## monoclinic Sc3Rh2Ga4 (space group C2/m, #12)
r2SCAN results
energy above hull: 40 meV/atom
cohesive energy: 4.66 eV/atom
states at Fermi level: 0.50 per eV per atom
unenhanced Sommerfeld coefficient: 10.62 mJ/(mol K²)
density: 6.74 g/cm³

## orthorhombic Ba5Ca7 (space group Pmm2, #25)
r2SCAN results
energy above hull: 22 meV/atom
cohesive energy: 2.04 eV/atom
states at Fermi level: 0.89 per eV per atom
unenhanced Sommerfeld coefficient: 25.2 mJ/(mol K²)
density: 2.54 g/cm³

## cubic LiCaMgGa (space group F-43m, #216)
r2SCAN results
energy above hull: 0.0 meV/atom
cohesive energy: 2.36 eV/atom
states at Fermi level: 0.24 per eV per atom
unenhanced Sommerfeld coefficient: 2.28 mJ/(mol K²)
density: 2.73 g/cm³

## orthorhombic Mg2NiAu8 (space group Immm, #71)
r2SCAN results
energy above hull: 78 meV/atom
cohesive energy: 3.45 eV/atom
states at Fermi level: 0.36 per eV per atom
unenhanced Sommerfeld coefficient: 9.3 mJ/(mol K²)
density: 14.72 g/cm³
formation energy with spin-orbit coupling: -0.230 eV/atom

## V2MoCo (space group P4/mmm)
r2SCAN results
energy above hull: 40 meV/atom
cohesive energy: 5.03 eV/atom
states at Fermi level: 0.66 per eV per atom
unenhanced Sommerfeld coefficient: 6.20 mJ/(mol K²)
density: 8.10 g/cm³

## tetragonal Ti2Ir2PdCuAl2 (space group P-4m2, #115)
r2SCAN results
energy above hull: 27 meV/atom
cohesive energy: 5.66 eV/atom
states at Fermi level: 0.64 per eV per atom
unenhanced Sommerfeld coefficient: 12.00 mJ/(mol K²)
density: 10.25 g/cm³
formation energy with spin-orbit coupling: -0.807 eV/atom

## La3SnTe2 (space group C2/c)
r2SCAN+rVV10 results
energy above hull: 0.0 meV/atom
cohesive energy: 5.13 eV/atom
states at Fermi level: 0.37 per eV per atom
unenhanced Sommerfeld coefficient: 5.28 mJ/(mol K²)
density: 6.34 g/cm³
formation energy with spin-orbit coupling: -1.604 eV/atom

## Sc3Rh4Ga (space group R-3m)
r2SCAN results
energy above hull: 20 meV/atom
cohesive energy: 5.62 eV/atom
states at Fermi level: 0.17 per eV per atom
unenhanced Sommerfeld coefficient: 3.12 mJ/(mol K²)
density: 8.17 g/cm³

## tetragonal BaZn2Al2 (space group I4/mmm, #139)
r2SCAN results
energy above hull: 3 meV/atom
cohesive energy: 2.71 eV/atom
states at Fermi level: 0.39 per eV per atom
unenhanced Sommerfeld coefficient: 4.60 mJ/(mol K²)
density: 4.82 g/cm³

## hexagonal AgAu5Zn3 (space group P6_3/mcm, #193)
r2SCAN results
energy above hull: 18 meV/atom
cohesive energy: 2.88 eV/atom
states at Fermi level: 0.26 per eV per atom
unenhanced Sommerfeld coefficient: 5.49 mJ/(mol K²)
density: 14.52 g/cm³
formation energy with spin-orbit coupling: -0.169 eV/atom

## monoclinic FeRuPt6 (space group C2/m, #12)
r2SCAN results
energy above hull: 63 meV/atom
cohesive energy: 5.75 eV/atom
states at Fermi level: 0.81 per eV per atom
unenhanced Sommerfeld coefficient: 15.20 mJ/(mol K²)
density: 18.6 g/cm³
formation energy with spin-orbit coupling: -0.104 eV/atom

## monoclinic K5Pb2S5 (space group C2/m, #12)
r2SCAN+rVV10 results
energy above hull: 45 meV/atom
cohesive energy: 3.23 eV/atom
states at Fermi level: 0.19 per eV per atom
unenhanced Sommerfeld coefficient: 5.4 mJ/(mol K²)
density: 3.49 g/cm³
formation energy with spin-orbit coupling: -1.016 eV/atom

## trigonal Li14Cr2N8H (space group P-3, #147)
r2SCAN results
energy above hull: 0.0 meV/atom
cohesive energy: 3.53 eV/atom
states at Fermi level: 0.35 per eV per atom
unenhanced Sommerfeld coefficient: 20.5 mJ/(mol K²)
density: 2.19 g/cm³

## hexagonal LaNiAl9 (space group P6_3/mmc, #194)
r2SCAN results
energy above hull: 17 meV/atom
cohesive energy: 4.04 eV/atom
states at Fermi level: 0.41 per eV per atom
unenhanced Sommerfeld coefficient: 10.7 mJ/(mol K²)
density: 3.78 g/cm³

## monoclinic Ni5(PO4)2(P2O7)2 (space group P2_1/c, #14)
r2SCAN+U results
energy above hull: 103 meV/atom
states at Fermi level: 0.25 per eV per atom
unenhanced Sommerfeld coefficient: 19.1 mJ/(mol K²)
density: 3.40 g/cm³

## tetragonal YCo9Ge4 (space group I4/mcm, #140)
r2SCAN results
energy above hull: 53 meV/atom
cohesive energy: 4.62 eV/atom
states at Fermi level: 0.59 per eV per atom
unenhanced Sommerfeld coefficient: 19.6 mJ/(mol K²)
density: 8.33 g/cm³

## orthorhombic Hf3P2 (space group Pnma, #62)
r2SCAN results
energy above hull: 0.0 meV/atom
cohesive energy: 6.43 eV/atom
states at Fermi level: 0.41 per eV per atom
unenhanced Sommerfeld coefficient: 4.90 mJ/(mol K²)
density: 11.08 g/cm³
formation energy with spin-orbit coupling: -1.264 eV/atom
lab value: density = 11.1 g/cm³ (X-ray)

## tetragonal Ca2Pt4GaSi3 (space group P-4m2, #115)
r2SCAN results
energy above hull: 5 meV/atom
cohesive energy: 5.38 eV/atom
states at Fermi level: 0.46 per eV per atom
unenhanced Sommerfeld coefficient: 10.9 mJ/(mol K²)
density: 9.53 g/cm³
formation energy with spin-orbit coupling: -0.990 eV/atom

## tetragonal CaCu4Si2 (space group I4/mcm, #140)
r2SCAN results
energy above hull: 36 meV/atom
cohesive energy: 4.13 eV/atom
states at Fermi level: 0.26 per eV per atom
unenhanced Sommerfeld coefficient: 4.34 mJ/(mol K²)
density: 5.70 g/cm³

## tetragonal Fe2MnAl (space group I4mm, #107)
r2SCAN results
energy above hull: 80 meV/atom
cohesive energy: 4.14 eV/atom
states at Fermi level: 0.73 per eV per atom
unenhanced Sommerfeld coefficient: 6.88 mJ/(mol K²)
density: 6.35 g/cm³

## CoAl6Si2 (space group P-62m)
r2SCAN results
energy above hull: 73 meV/atom
cohesive energy: 4.06 eV/atom
states at Fermi level: 0.18 per eV per atom
unenhanced Sommerfeld coefficient: 3.69 mJ/(mol K²)
density: 3.38 g/cm³

## orthorhombic Co3Ni5 (space group Cmmm, #65)
r2SCAN results
energy above hull: 17 meV/atom
cohesive energy: 4.68 eV/atom
states at Fermi level: 0.80 per eV per atom
unenhanced Sommerfeld coefficient: 15.04 mJ/(mol K²)
density: 9.19 g/cm³

## tetragonal Zn5Al4 (space group I4/mmm, #139)
r2SCAN results
energy above hull: 47 meV/atom
cohesive energy: 2.37 eV/atom
states at Fermi level: 0.27 per eV per atom
unenhanced Sommerfeld coefficient: 5.76 mJ/(mol K²)
density: 5.26 g/cm³

## cubic NbAl10 (space group Fd-3m, #227)
r2SCAN results
energy above hull: 74 meV/atom
cohesive energy: 3.95 eV/atom
states at Fermi level: 0.42 per eV per atom
unenhanced Sommerfeld coefficient: 10.8 mJ/(mol K²)
density: 3.10 g/cm³